With DFT (PBEsol), we obtain for Lu5C (R-3m) (on the lattice of Sc5C) a lowest q = 0 optical phonon frequency ν_opt (minus sign if imaginary) of 28.20 cm-1.
With DFT-LDA, we obtain for InSbSSe2 (P3m1) a lowest q = 0 optical phonon frequency ν_opt (minus sign if imaginary) of 43.92 cm-1.
With DFT (PBEsol), we obtain for In2S3 (C2/m) (+2% biaxial strain in the (001) plane) a lowest q = 0 optical phonon frequency ν_opt (minus sign if imaginary) of 33.56 cm-1.
With DFT (PBEsol), we obtain for ordered Mg0.5Zn0.5S0.25Se0.75 (P3m1) (+2% uniaxial strain along [11-20]) a lowest q = 0 optical phonon frequency ν_opt (minus sign if imaginary) of 36.29 cm-1, a mean high-frequency relative permittivity of 5.780 and a static refractive index n(0) averaged over directions of 2.404.
With PET-MAD-S 1.6 (machine-learned potential), we obtain for GaAl2BN4 (I-42m) a lowest q = 0 optical phonon frequency ν_opt (minus sign if imaginary) of 270.4 cm-1, an average κL at 300 K of 69.72 W/(m·K), a lattice thermal conductivity perpendicular to the c axis at 300 K of 74.50 W/(m·K), a lattice thermal conductivity parallel to c (300 K) of 60.15 W/(m·K) and an isotropic average of the lattice thermal conductivity tensor at 300 K in the absence of isotopic disorder of 72.72 W/(m·K).
Calculations on MnP-type NiSi (Pnma) (+1% biaxial strain in the (100) plane) with DFT (PBEsol) yield a lowest q = 0 optical phonon frequency ν_opt (minus sign if imaginary) of 151.0 cm-1.
With DFT (PBEsol), we obtain for BaZnGa (C2/m) a lowest q = 0 optical phonon frequency ν_opt (minus sign if imaginary) of 63.54 cm-1, a total EPC strength λ of 1.131 and an electron mean free path λ (300 K) of 1.989 nm.
Calculations on hcp Au (P6_3/mmc) (+1% uniaxial strain along [11-20]) with HSE06 hybrid DFT (remark: doubtful: the k-mesh, or the interpolation on it, may be too coarse) yield a lowest q = 0 optical phonon frequency ν_opt (minus sign if imaginary) of 41.46 cm-1.
Calculations on Ca2Al2Se5 (P-3m1) with PBEsol+D3(BJ) yield a lowest q = 0 optical phonon frequency ν_opt (minus sign if imaginary) of 33.88 cm-1.
Calculations on Rb2LiBi (Cmcm) with HSE06 hybrid DFT yield a lowest q = 0 optical phonon frequency ν_opt (minus sign if imaginary) of 38.94 cm-1.
Calculations on BiAsSe3 (R3m) (at 1 GPa) with rVV10 yield a lowest q = 0 optical phonon frequency ν_opt (minus sign if imaginary) of 40.49 cm-1.
Calculations on scheelite-type HfGeO4 (+2.4% uniaxial strain along [100], other dimensions held) with r2SCAN meta-GGA yield a lowest q = 0 optical phonon frequency ν_opt (minus sign if imaginary) of 135.0 cm-1, a mean high-frequency relative permittivity of 4.376 and a static refractive index n(0) averaged over directions of 2.092.
Calculations on Cd5S3SeTe (Imm2) with PET-MAD-S 1.6 (machine-learned potential) yield a lowest q = 0 optical phonon frequency ν_opt (minus sign if imaginary) of 33.50 cm-1.
Calculations on φ-AgIn2 (at 2 GPa) with r2SCAN meta-GGA yield a lowest q = 0 optical phonon frequency ν_opt (minus sign if imaginary) of 48.54 cm-1.
With SevenNet-0 (machine-learned potential), we obtain for CoNiAl2 (P4/mmm) a lowest q = 0 optical phonon frequency ν_opt (minus sign if imaginary) of 103.2 cm-1.
With WC, we obtain for hexagonal PtSn (+1.6% biaxial strain in the (11-20) plane) a lowest q = 0 optical phonon frequency ν_opt (minus sign if imaginary) of 75.43 cm-1.
With DFT (PBEsol), we obtain for ordered Cd0.8Zn0.2S (I-4m2) a lowest q = 0 optical phonon frequency ν_opt (minus sign if imaginary) of 42.37 cm-1.
Calculations on fluorite-type PtAl2 (+1.12% shear strain between [001] and [110]) with r2SCAN meta-GGA yield a lowest q = 0 optical phonon frequency ν_opt (minus sign if imaginary) of 236.0 cm-1.
Calculations on Sn2TiSe6 (C2/m) with r2SCAN+rVV10 yield a lowest q = 0 optical phonon frequency ν_opt (minus sign if imaginary) of -109.8 cm-1.
With DFT (PBEsol), we obtain for HfCo2Ga (Fm-3m) (-3% uniaxial strain along [111]) a lowest q = 0 optical phonon frequency ν_opt (minus sign if imaginary) of 190.2 cm-1.
With DFT (PBEsol), we obtain for Ni2CuIn (P4/mmm) a lowest q = 0 optical phonon frequency ν_opt (minus sign if imaginary) of 125.9 cm-1, a phonon-limited in-plane resistivity ρab at 300 K of 10.09 μΩ·cm, a phonon-limited electrical resistivity ρc at 300 K of 4.938 μΩ·cm, a total EPC strength λ of 0.118 and an electron mean free path λ (300 K) of 21.84 nm.
Calculations on BaSr2Sb2 (P-3m1) with DFT-LDA yield a lowest q = 0 optical phonon frequency ν_opt (minus sign if imaginary) of 72.99 cm-1.
Calculations on Sc2PN (P4/mmm) with rVV10 yield a lowest q = 0 optical phonon frequency ν_opt (minus sign if imaginary) of -182.7 cm-1.
Calculations on Mn2N (P63/mmc) (+3.6% biaxial strain in the (0001) plane, other dimensions held) with MACE-MPA-0 (machine-learned potential) yield a lowest q = 0 optical phonon frequency ν_opt (minus sign if imaginary) of 94.74 cm-1.